DFT results

crystal & symmetry & method & result \\
\hline
Rb2PdI2Br4 & I4/mmm & HSE06 + spin-orbit coupling & undoped Seebeck coefficient (600 K) -607 μV/K; undoped Seebeck coefficient (900 K) -449 μV/K \\
CoSbP & P21/c & HSE06 + spin-orbit coupling & undoped Seebeck coefficient (300 K) 214 μV/K; undoped Seebeck coefficient (600 K) 128 μV/K; undoped Seebeck coefficient (900 K) 96 μV/K \\